Calculated properties

PET-OMat-S (machine-learned potential) run on PbHg4S3Se2 (C2/m) finished: VRH shear modulus G = 8.91 GPa, isotropic Young's modulus in the Voigt–Reuss–Hill (VRH) scheme = 25.21 GPa, Voigt-Reuss-Hill Poisson ratio ν_VRH = 0.415, longitudinal sound speed in the polycrystalline material = 2.648 km s⁻¹, transverse elastic wave velocity in the polycrystal = 1.007 km s⁻¹, elastic Debye temperature θD = 118.1 K
r²SCAN+rVV10 shifted to the HSE06 gap run on H2SeO4 (P212121, no. 19) finished: threshold energy for direct absorption of 1 per micrometer = 6.27 eV, calculated optical absorption onset relative to Eg = 0.54 eV, threshold energy for direct absorption of 10 per micrometer = 6.68 eV, direct absorption coefficient at 589 nm = 0.00 per μm, ideal solar cell efficiency for a 0.5 μm thick absorber with direct absorption only = 0.0 %
r²SCAN run on ZnWN2 (P63/mmc, no. 194) finished: linear pressure coefficient of Eg = 14.2 meV/GPa, calculated dE_g/d ln V = -4.08 eV, calculated slope of the minimum direct gap vs. ln(V/V0) = -4.20 eV, bulk modulus = 288 GPa
G0W0 with the Bethe-Salpeter equation (from r²SCAN) run on BaSrZr2O6 (P4/mmm) (remark: estimated for the indirect exciton, with the direct one at 5.37 eV) finished: calculated optical band gap (G0W0-BSE) = 5.02 eV
LDA run on PbGe4C (P3m1, no. 156) finished: lowest Γ-point phonon frequency excluding acoustic modes (imaginary reported as negative) = 29.11 cm⁻¹
PET-MAD-S 1.6 (machine-learned potential) run on Sn8GePb7 (P-4, no. 81), (110) plane strained biaxially by -1.6% finished: volume per atom = 36.6 Å³ per atom
phonons alone in r²SCAN, at 300 K run on Ti2ZnN MAX phase, spin-orbit: if heavy finished: intrinsic (phonon-limited) resistivity ρe-ph at T = 300 K (r²SCAN plus SOC correction, if any) = 34.78 micro-ohm cm, conduction-electron mean free path at 300 K calculated with r2SCAN plus any correction for spin-orbit interaction = 5.3 nm
r²SCAN run on CaNi2SiP (P4/nmm, no. 129) (remark: metallic, and in good metals electrons carry most of the heat) finished: bulk modulus divided by modulus of rigidity = 1.88, longitudinal speed of sound = 6.69 km s⁻¹, transverse wave speed cT = 3.73 km s⁻¹, mean sound velocity vm = 4.16 km s⁻¹, Debye temperature TD = 509 K, minimum lattice thermal conductivity = 1.3 W/mK
r²SCAN+rVV10, against HSE06's band edges run on CuAu-ordered In0.5Ga0.5Sb (P-4m2, no. 115), N_i center finished: donor transition level below the conduction band minimum = 0.07 eV, acceptor ionisation energy (EA − EV) = 0.33 eV, depth of the deepest CTL from the closest band edge = 0.07 eV
r²SCAN run on EuAuAl (Pnma) finished: density of states at the Fermi level with spin-orbit coupling = 0.86 per eV per atom
r²SCAN run on NbPd12Cu6 (R-3, no. 148) finished: ⟨q_Bader⟩(Nb) = 1.58 e, ⟨q_Bader⟩(Pd) = -0.25 e, ⟨q_Bader⟩(Cu) = 0.24 e
r²SCAN run on (11-20)-oriented Al8B4C3 surface (R-3c, no. 167) finished: surface ionization potential = 3.79 eV
r²SCAN+D3(BJ)-ATM run on AgZnAsSe4 (I-4, no. 82) (remark: doubtful) finished: conduction-band effective mass = 0.17 m_e
r²SCAN run on HfPd6In5 (Cmmm, no. 65) finished: 11 component of the elastic stiffness tensor in Voigt notation = 203 GPa, 12 component of the elastic stiffness tensor in Voigt notation = 82.9 GPa, 13 component of the elastic stiffness tensor in Voigt notation = 124 GPa, 22 component of the elastic stiffness tensor in Voigt notation = 200 GPa, 23 component of the elastic stiffness tensor in Voigt notation = 120 GPa, 33 component of the elastic stiffness tensor in Voigt notation = 152 GPa
r²SCAN run on MgZrPd2Bi2 (I-42d) (remark: may be too low, without LO-TO splitting) finished: upper limit of the phonon spectrum = 214 cm⁻¹
r²SCAN+rVV10 run on CsBS2 (R-3c, no. 167) finished: VB1–VB2 splitting = 0.00 eV
r²SCAN+rVV10 run on Si0.5N0.5:H glass (8 at.% H, ρ = 2.984 g/cm³) (remark: a learned potential made the glass; this method failed its lab check; its conductivities tend to be low) finished: κAF at 100 K = 0.480 W/mK, κAF at 150 K = 0.765 W/mK, κAF at 200 K = 0.980 W/mK, κAF at 250 K = 1.14 W/mK, κAF at 400 K = 1.41 W/mK, κAF at 500 K = 1.50 W/mK
r²SCAN run on V2CrIr5 (Pbam, no. 55) finished: maximum spin moment within an atomic sphere = 2.63 Bohr magnetons, energy change from the most favourable altermagnetic order to the most favourable competing order = -50 meV per magnetic atom
r²SCAN run on Sc7GaS5 (Cmcm) finished: DOS at the Fermi level = 0.60 per eV per atom
r²SCAN+rVV10 run on (010)-oriented black phosphorus surface finished: surface energy = 0.22 J m-2
r²SCAN+rVV10 and r²SCAN run on InSbTe3 (R3m) finished: highest electromechanical coupling k² in the thickness-shear mode = 47.1 %, maximum effective transverse piezoelectric coefficient e31,f = 4.63 C/m², maximum energy harvesting figure of merit = 16.3 GPa
r²SCAN run on RaSrSe2 (R-3m, no. 166) finished: lowest Γ-point phonon frequency excluding acoustic modes (imaginary reported as negative) = 71.25 cm⁻¹
r²SCAN+rVV10 with HSE06 band edges run on AgZnInTe3 (Cm, no. 8), N_Te center, Wyckoff 2a (0.17, 0, 0.94), at the chemical potential limit that most favors the defect finished: formation energy for EF in the middle of the band gap = 2.62 eV
HSE06 + spin-orbit coupling run on Na2MgPb (P63/mmc, no. 194), electrons in the conduction band finished: thermopower S with 1e+18 carriers/cm³ at 300 K = 3 μV K⁻¹, thermopower S with 1e+19 carriers/cm³ at 300 K = 3 μV K⁻¹, thermopower S with 1e+20 carriers/cm³ at 300 K = -11 μV K⁻¹, thermopower S with 1e+21 carriers/cm³ at 300 K = -33 μV K⁻¹
r²SCAN+rVV10 run on (001)-oriented La5As4Te surface (Immm, no. 71) finished: surface energy = 0.92 J m-2
r²SCAN+rVV10 with HSE06 band edges run on RbAuBr4 (P21/c), Br vacancy, site 4e at 0.46 0.7 0.33, in equilibrium with the phases into which the crystal would decompose finished: formation energy for EF in the middle of the band gap = 1.01 eV
r²SCAN with HSE06 band edges run on Sn on AlAs(110) (remark: this method failed a lab check: a barrier's change between two contacts on one III–V crystal; this method failed a lab check: a barrier's change between two nitrides or other such compounds on Si or Ge) finished: electron injection barrier = 0.802 eV, hole injection barrier = 1.19 eV
r²SCAN run on Nb3Se4/Si(111) Schottky contact finished: energy per unit interface area = 0.77 J m-2
r²SCAN run on silver orthogermanate (P-1, no. 2) finished: distance to the convex hull = 17 meV atom⁻¹, E_coh = 3.67 eV atom⁻¹, ρ = 7.21 g cm⁻³
r²SCAN run on Sc5CoAu4 (P4/mmm, no. 123) finished: Sc 3d contribution to N(EF) in states per eV per Sc atom = 0.68, Co 3d contribution to N(EF) in states per eV per Co atom = 0.25, Au 5d contribution to N(EF) in states per eV per Au atom = 0.095
HSE06 run on Sr2ZnSbP (P21/m, no. 11) finished: calculated electronic band gap = 0.99 eV
r²SCAN with HSE06 band edges run on Hf3SiO8 (I-42m, no. 121), Cl_O center, 8i site at (0.2, 0.2, 0.42), under the growth conditions most favorable for the defect (remark: further charges may be stable) finished: formation energy at the VBM for charge state +1 = -2.13 eV, formation energy at the VBM for charge state 0 = 3.38 eV